First-principles data

Task: estimate the r2SCAN result for monoclinic RuGe2 (C2/m, monoclinic).
Answer: density 8.76 g/cm³, energy above competing phases 46 meV/atom, cohesive energy 4.91 eV/atom and states at Fermi level 0.16 per eV per atom

Task: estimate the r2SCAN result for monoclinic In2O3 (diindium trioxide) (C2/m, monoclinic) (nonmagnetic calculation).
Answer: density 6.99 g/cm³ and cohesive energy 4.43 eV/atom
In the lab, In2O3 (bcc, Ia-3) shows a density of 7.18 g/cm³. In the lab, In2O3 (cubic, Ia-3) shows a cohesive energy of 2152 kJ/mol, or 4.461 eV per atom (atomization energy at 0 K).

Task: estimate the r²SCAN+U result for monoclinic CaNiF5 (C2/c, monoclinic).
Answer: density 3.37 g/cm³

Task: estimate the r2SCAN result for Bi4As2TeSe3 (Cm).
Answer: density 7.481 g/cm³, mean distance to the nearest neighbour 2.699 Å, lattice constant a 11.57 Å, lattice constant b 4.191 Å, lattice constant c 13.43 Å and β of the conventional cell 112.9 °

Q: What does r²SCAN+D4 give for orthorhombic SiSe (silicon monoselenide) (Cmc21, orthorhombic)?
A: The density is 3.61 g/cm³ and the energy above competing phases is 48 meV/atom.

Q: What does r²SCAN+rVV10 give for cubic stannous telluride (nonmagnetic calculation)?
A: The density is 6.46 g/cm³, the cohesive energy is 3.27 eV/atom and the states at Fermi level is 0.002 per eV per atom.
In the lab, SnTe (Fm-3m) shows a cohesive energy of 568 kJ/mol (heats of formation). In the lab, SnTe (cubic, Fm-3m) shows a density of 6.5 g/cm³ (298 K).

Q: What does r2SCAN give for monoclinic Nd5NSe4 (C2/m, monoclinic)?
A: The density is 7.06 g/cm³, the energy above competing phases is 33 meV/atom and the states at Fermi level is 0.34 per eV per atom.

Q: What does r2SCAN give for orthorhombic AgZnPS4 (Pna21, orthorhombic)?
A: The density is 3.77 g/cm³, the energy above competing phases is -11 meV/atom and the cohesive energy is 3.26 eV/atom.
Experiment gives it a density of 3.829 g/cm³ (orthorhombic, calculated from X-ray cell).

Q: What does r²SCAN+rVV10 give for rhombohedral GaZr4Se8 (R-3m, rhombohedral)?
A: The density is 5.31 g/cm³, the energy above competing phases is 42 meV/atom, the cohesive energy is 5.15 eV/atom and the states at Fermi level is 0.33 per eV per atom.

Task: estimate the r2SCAN result for orthorhombic PtAu2O5 (Pbam, orthorhombic) (nonmagnetic calculation).
Answer: density 10.07 g/cm³, cohesive energy 3.59 eV/atom and states at Fermi level 0.407 per eV per atom

Task: estimate the r²SCAN+rVV10 result for glassy titanium hafnium oxide (Hf/(Ti+Hf) = 0.27) (remark: a learned potential made the glass).
Answer: density 5.503 g/cm³, Young's modulus 125.708 GPa, mean coordination of the cations 5.884, mean bond length 1.991 Å and formation energy -3.415 eV/atom

Q: What does r2SCAN give for orthorhombic PaVN3 (Pnma, orthorhombic)?
A: The density is 9.63 g/cm³, the cohesive energy is 6.60 eV/atom and the states at Fermi level is 0.286 per eV per atom.